DFT results

formula	space group	theory	result
SrCu₂In₃	#191	DFT (r2SCAN)	volume-normalised absorption cross-section of a small spherical particle in water over 400–700 nm 18 μm²/μm³; volume-normalised absorption cross-section of a small spherical particle in water over 700–1350 nm 3.7 μm²/μm³
Tl₂HfSi₂O₇	#11	DFT (r2SCAN)	conduction-band density-of-states effective mass 2.1 m_0; effective conduction band density of states (300 K) 7.5e+19 cm⁻³; gap to the next-higher conduction band 0.00 eV; m_h* 2.0 m_0; m*_DOS,h 5.4 m_0; valence-band effective DOS at 300 K 3.2e+20 cm⁻³
γ-sodium ferrite	-	r²SCAN + spin-orbit coupling	magnetocrystalline anisotropy constant -0.023 MJ/m³; magnetic anisotropy ΔE -0.0079 meV per magnetic atom
LiSrCeS₃	#62	r²SCAN shifted to the HSE06 gap	long-wavelength refractive index 2.18; electronic contribution to the dielectric constant 4.73; refractive index at 589 nm 2.25; birefringence in the long-wavelength limit 0.017; Δn(589 nm) 0.022; energy at which direct absorption first reaches 1 per micrometre 2.81 eV
YbNi₂H₆	#191	DFT (r2SCAN)	size of the H NMR quadrupolar coupling C_Q 0.034 MHz; H NQR frequency ν_NQR (highest line) 0.029 MHz
Y3GaSi3	Imm2	DFT (r2SCAN)	interband contribution to ε_2 at 3 eV 12; interband contribution to ε_2 at 5 eV 9.7
CaAu₄Sn₁₂	#204	DFT (r2SCAN)	E_f -0.15 eV atom⁻¹
YBiO2I2	P4mm	r²SCAN+rVV10	energy above the hull (EAH) 20 meV/atom; cohesive energy (E_coh) 4.65 eV atom⁻¹; calculated density 6.72 g/cc; ΔE_f with SOC -1.984 eV atom⁻¹